Calculated properties

Within HSE06, LaRhBiO6 (lanthanum rhodium bismuth oxide) [P312] (remark: another spin order may be lower) is found to have a total spin moment of 1.00 μB per formula unit.
Mo2Be3Si (molybdenum beryllium silicide) [P6_3/mmc] was studied in r2SCAN, where its total spin moment equals 0.00 μB per formula unit.
Within r2SCAN, GaAlSb2 (gallium aluminum antimonide) [R3m] is found to have a total spin moment of 0.00 μB per formula unit.
NaBaP [P-62m] was studied in HSE06, where its total spin moment equals 0.00 μB per formula unit.
KClO3 [I-43m] was studied in r2SCAN, where its total spin moment equals 0.00 μB per formula unit.
intermetallic ZrTi2Co4Sn [I4/mmm] was studied in r2SCAN, where its total spin moment equals 4.0 μB per formula unit.
Lu2IrO5 (lutetium iridium oxide) [C2/m] was studied in r2SCAN (remark: the magnetic order is undecided), where its total spin moment equals 1.00 μB per formula unit.
Within PBEsol, intermetallic Ta5Co [P2/m] (remark: doubtful: it relaxed to a cell whose proportions differ from the given one's by over 8%; another spin order may be lower) is found to have a total spin moment of 0.56 μB per formula unit.
Within r2SCAN, intermetallic Y31MoAg32 [Im-3m] is found to have a total spin moment of 2.86 μB per formula unit.
intermetallic CoPtPdNi5 [P4/mmm] was studied in PBEsol (remark: another spin order may be lower), where its total spin moment equals 5.64 μB per formula unit.
stishovite (SiO2) was studied in r2SCAN+rVV10, where its total spin moment equals 0.00 μB per formula unit.
Zr4NbC5 (zirconium niobium carbide) [I4/mmm] was studied in r2SCAN, where its total spin moment equals 0.00 μB per formula unit.